Calculated properties

According to r2SCAN, the TiSi2/Si (111) metal-semiconductor junction, with S segregated at the interface has an interface energy of 1.05 J/m². At the r2SCAN level, Hf2Mn3Fe in R-3m shows a magnetic moment of 0.00 μB/atom. According to HSE06, Ag interstitial migration in tetragonal strontium titanium oxide (2+ charge state, unpaired electrons: 1) (remark: this method missed its lab check) has a migration barrier (in all three dimensions) of 2.10 eV. According to r2SCAN+rVV10, Mn1 Pu1 S3 Tl1 in P21/m, no. 11 has a calculated least direct gap of 0.63 eV and a calculated band gap with spin-orbit coupling of 0.56 eV. At the N12 level, Cu2SnSiP4 in Aem2 shows a calculated band gap of 0.00 eV. According to HSE06, Co1 Ir1 Mo2 in I4/mmm, no. 139 has a volume of 13.6 Å³/atom. According to r2SCAN, gallium(III) phosphide in P42/mnm, no. 136 (T/K = 600) has a frequency below which heat is carried in 100 nm grains (50%) of 86 cm-1 and a frequency below which heat is carried in 100 nm grains (90%) of 153 cm-1. At the r2SCAN level, As2 O6 Pd1 Sr1 in R3m, no. 160 shows a hole mass (harmonic mean over directions) of 5.526 m_e, a shear modulus (Hill average) of 24.16 GPa, a Young's modulus (Hill average) of 64.77 GPa, a Poisson's ratio (Hill average) of 0.341 and a longitudinal speed of sound in a polycrystal of 4.793 km/s. According to HSE06 + spin-orbit coupling, a GaAs/GeSn (Sn content 9.375%) heterostructure (substrate: GaAs(110)) has a hole barrier from the first layer into the second of -0.795 eV, a calculated first layer's gap of 1.304 eV and a calculated second layer's gap of 0.366 eV. At the r2SCAN level, Ca2 Pd1 Rh3 Sb4 in P-4m2, no. 115 shows a formation energy of -0.74 eV/atom. According to r2SCAN, HfTaIr2 in P4/mmm has a field gradient's asymmetry (Hf) of 0.00 and a field gradient's asymmetry (Ta) of 0.00. According to r2SCAN, Cu2CdGeS2Se2 in Fmm2 has a volume of 21.4 Å³/atom.